At the r²SCAN, for its lowest face level, trigonal Al₇Zr₂Ba₂ [P3̄m1] shows a γ_s of 0.17 J m-2 and a work function of 2.32 eV.

According to r²SCAN, for its lowest face, monoclinic Ir₂Bi₅O₁₂ [C2/m] has a γ_s of 0.36 J m-2 and a work function of 4.23 eV.